Computed values

formula & space group & method & result \\
\hline
Ga$_{3}$Ag$_{6}$Ba$_{2}$ & P$\bar{6}$2m & r²SCAN & mean atoms-in-molecules (AIM) basin volume for Ba 27.0 Å³; mean atoms-in-molecules (AIM) basin volume for Ag 23.9 Å³; mean atoms-in-molecules (AIM) basin volume for Ga 21.1 Å³ \\
SnGaPt$_{4}$Sc$_{2}$ & Amm2 & r²SCAN & mean atoms-in-molecules (AIM) basin volume for Sc 10.3 Å³; mean atoms-in-molecules (AIM) basin volume for Pt 22.5 Å³; mean atoms-in-molecules (AIM) basin volume for Ga 13.2 Å³; mean atoms-in-molecules (AIM) basin volume for Sn 17.2 Å³ \\
Rh$_{6}$NiMo$_{5}$ & Immm & r²SCAN & mean atoms-in-molecules (AIM) basin volume for Mo 13.3 Å³; mean atoms-in-molecules (AIM) basin volume for Ni 11.3 Å³; mean atoms-in-molecules (AIM) basin volume for Rh 15.3 Å³ \\
Ti$_{6}$CrO$_{12}$ & P$\bar{1}$ & r²SCAN+U & mean atoms-in-molecules (AIM) basin volume for Cr 7.8 Å³; mean atoms-in-molecules (AIM) basin volume for Ti 7.5 Å³; mean atoms-in-molecules (AIM) basin volume for O 11.6 Å³ \\